1. H4PbNCl3 (#146): PBEsol volume of the unit cell (hexagonal axes) 511.5 Å³, number of formula units Z 3, volume per atom 18.95 Å³
2. Bi4Pd3La3 (#220): r2SCAN volume of the unit cell (40 atoms) 1068 Å³
3. WS2 (#164): LDA volume of the unit cell 50.94 Å³, number of atoms in the cell 3
4. InF3 (#167): revPBE volume of the unit cell (hexagonal axes) 419.8 Å³, number of formula units Z 6
5. Sn2Cu2CeLa (#164): MACE-MPA-0 (machine-learned potential) volume of the unit cell 146.4 Å³, number of atoms in the cell 6, volume per atom 24.39 Å³
6. ordered Ga0.125Al0.875N (#156): LDA volume of the unit cell 165.7 Å³, number of atoms in the cell 16
7. YScO3 (Imma): HSE06 volume of the unit cell (20 atoms) 249.2 Å³, volume per atom 12.46 Å³
8. Zr3GeO8 (#121): N12 volume of the unit cell 258.0 Å³, number of atoms in the cell 24, volume per atom 10.75 Å³
9. Zn2MgPd9 (#164): AM05 volume of the unit cell 172.7 Å³, number of atoms in the cell 12
10. NiSc2As (#38): LDA volume of the unit cell 132.3 Å³, number of atoms in the cell 8
11. In4S2Te3Se (P1): PBEsol volume of the unit cell 310.7 Å³, number of formula units Z 1
12. In4SbAs3 (#215): r2SCAN+rVV10 volume of the unit cell 237.8 Å³, number of formula units Z 1
13. InRbCsSb2 (#63): r2SCAN+rVV10 volume of the unit cell 1668 Å³, number of formula units Z 8
14. Sc2Se2Te (#71): r2SCAN+rVV10 volume of the unit cell 265.5 Å³, number of atoms in the cell 10, volume per atom 26.55 Å³
15. MgHfRuCu (F-43m): BEEF-vdW volume of the unit cell (16 atoms) 261.5 Å³, volume per atom 16.35 Å³
16. FeTi2N3 (P21/m): r2SCAN volume of the unit cell (12 atoms) 113.9 Å³, volume per atom 9.490 Å³
17. FeRbCsF6 (#119): r2SCAN+U volume of the unit cell (18 atoms) 336.6 Å³, volume per atom 18.70 Å³
18. Cs8Li4Ge12SbAs3 (R3): r2SCAN volume of the unit cell (hexagonal axes) 2693 Å³, number of atoms in the cell 84
19. KAuF4 (I4/mcm): r2SCAN volume of the unit cell (Z = 4) 408.8 Å³
20. Ga3NbB2 (#25): r2SCAN volume of the unit cell 1049 Å³, number of formula units Z 12
21. Ir10CrTa (#12): r2SCAN volume of the unit cell (24 atoms) 343.6 Å³
22. SiC (#194): PBEsol volume of the unit cell 33.35 Å³, number of atoms in the cell 4
23. CdS (P-6m2): PBE+D3(BJ) volume of the unit cell (2 atoms) 41.21 Å³
24. ZnNi6Sc (#187): PBEsol volume of the unit cell (Z = 1) 92.80 Å³
25. Zn4SO3 (#221): AM05 volume of the unit cell 90.23 Å³, number of atoms in the cell 8, volume per atom 11.28 Å³
26. RbKF2 (R-3m): HSE06 volume of the unit cell (hexagonal axes, 12 atoms) 254.2 Å³
27. BiCuCaTe3 (#11): PET-OMat-S (machine-learned potential) volume of the unit cell 370.5 Å³, number of atoms in the cell 12
28. sulvanite NbCu3Se4 (#215): PBEsol volume of the unit cell (Z = 1) 175.7 Å³
29. Mg3ZnS4 (P-43m): r2SCANh volume of the unit cell 174.9 Å³, number of formula units Z 1, volume per atom 21.86 Å³
30. Ba2ZnWO6 (Fm-3m): MACE-MPA-0 (machine-learned potential) volume of the unit cell 563.3 Å³, number of formula units Z 4
31. CdSc2O4 (Pnma): r2SCAN volume of the unit cell (28 atoms) 328.2 Å³, volume per atom 11.72 Å³
32. BaSr3Au4Sn4 (C2/m): PBEsol volume of the unit cell 657.4 Å³, number of formula units Z 2, volume per atom 27.39 Å³